Simulation summary

cubic AuCaSrP (space group F-43m, #216) was studied in MACE-MPA-0 (machine-learned potential), where its volume of the unit cell equals 404.8 Å³, its number of atoms in the cell equals 16 and its volume per atom equals 25.30 Å³.
Within PBEsol, MgMnMo2O8 (space group P2) is found to have a volume of the conventional unit cell of 130.1 Å³ and a number of atoms in the cell of 12.
Within r2SCAN+rVV10, TlSbP2Se6 (space group P21) is found to have a unit cell volume of 540.8 Å³ and a number of formula units Z of 2.
Within LDA, orthorhombic HRhSe2 (space group Pmn21, #31) is found to have a conventional cell volume (8 atoms) of 137.9 Å³.